Task: estimate the revPBE+D3(BJ) result for zinc-blende CdS (+2% biaxial strain parallel to (111)).
Answer: E_strained − E_unstrained 5.185 meV atom⁻¹ and average in-plane stress (σxx + σyy)/2 (tensile > 0) 1.782 GPa

Q: What does rigid-ion Morse (force field) give for ordered Sn0.5Ge0.5O2 (space group I-4m2, tetragonal) (-3% biaxial strain parallel to (100))?
A: The E_strained − E_unstrained is 25.79 meV atom⁻¹ and the average in-plane stress (σxx + σyy)/2 (tensile > 0) is -12.61 GPa.

Task: estimate the DFT-PBEsol result for tetragonal LiBO2 (+1.5% biaxial strain in (001), no Poisson relaxation).
Answer: E_strained − E_unstrained 3.478 meV atom⁻¹ and average in-plane stress (σxx + σyy)/2 (tensile > 0) 5.196 GPa

Q: What does PET-OMAD-S (machine-learned potential) give for ScAuGe (space group P63mc, hexagonal) (+0.5% biaxial strain parallel to (0001))?
A: The E_strained − E_unstrained is 0.789 meV atom⁻¹ and the average in-plane stress (σxx + σyy)/2 (tensile > 0) is 1.383 GPa.

Q: What does EAM (force field) give for bcc Nb (uniaxial strain ε = -3% along [110])?
A: The E_strained − E_unstrained is 5.793 meV atom⁻¹ and the uniaxial stress σ (positive in tension) is -3.625 GPa.

Q: What does SevenNet-0 (machine-learned potential) give for NaAlSi (space group P4/nmm, tetragonal) (+1% biaxial strain parallel to (001))?
A: The E_strained − E_unstrained is 0.799 meV atom⁻¹ and the average in-plane stress (σxx + σyy)/2 (tensile > 0) is 0.594 GPa.

Q: What does PET-MAD-S 1.6 (machine-learned potential) give for ZrS (space group P4/nmm, tetragonal) (+2% biaxial strain in (100), no Poisson relaxation)?
A: The E_strained − E_unstrained is 8.319 meV atom⁻¹ and the average in-plane stress (σxx + σyy)/2 (tensile > 0) is 3.103 GPa.

Task: estimate the DFT-PBE result for ordered Si0.5Ge2.5N4 (space group Pm, monoclinic) (uniaxial strain ε = +0.8% along [010]).
Answer: E_strained − E_unstrained 0.861 meV atom⁻¹ and uniaxial stress σ (positive in tension) 2.929 GPa

Task: estimate the PET-OMAD-S (machine-learned potential) result for rutile SnO2 (space group P42/mnm, tetragonal) (-3% biaxial strain parallel to (001)).
Answer: E_strained − E_unstrained 20.41 meV atom⁻¹ and average in-plane stress (σxx + σyy)/2 (tensile > 0) -9.266 GPa

Q: What does MEAM (force field) give for C (space group Fd-3m) (+0.8% uniaxial strain along [001])?
A: The E_strained − E_unstrained is 0.447 meV atom⁻¹ and the uniaxial stress σ (positive in tension) is 3.202 GPa.

Q: What does DFT-PBE give for zinc-blende GaAs (-1.5% biaxial strain parallel to (111))?
A: The E_strained − E_unstrained is 5.307 meV atom⁻¹ and the average in-plane stress (σxx + σyy)/2 (tensile > 0) is -2.322 GPa.

Q: What does PET-OMAD-S (machine-learned potential) give for zinc-blende AlP (space group F-43m, cubic) (-1.5% biaxial strain parallel to (001))?
A: The E_strained − E_unstrained is 3.529 meV atom⁻¹ and the average in-plane stress (σxx + σyy)/2 (tensile > 0) is -1.848 GPa.